Simulation summary

Fe2Pd4CuPt intermetallic [No. 65] by PBEsol+SOC (remark: doubtful: it includes the strain energy of another functional's geometry) -> ΔE_mix vs. I4/mmm FePd2Cu and I4/mmm FePd2Pt 4.754 meV/atom